Simulation summary

an independent-particle absorption spectrum (r²SCAN+rVV10, shifted to HSE06's gap) predicts that CuBe4N3 (R-3m) (gap: HSE06, wavelength: 589, thickness: 500) has a calculated energy of the absorption threshold above the fundamental gap of 0.24 eV, a real part of the complex refractive index at 589 nm of 2.91 and a birefringence at 589 nm of 0.468. an independent-particle absorption spectrum (r²SCAN+rVV10, shifted to HSE06's gap) gives NaAg4F5 (I4/m) (gap: HSE06, wavelength: 589, thickness: 500) a calculated energy of the absorption threshold above the fundamental gap of 0.15 eV, a real part of the complex refractive index at 589 nm of 2.15 and a birefringence at 589 nm of 0.088.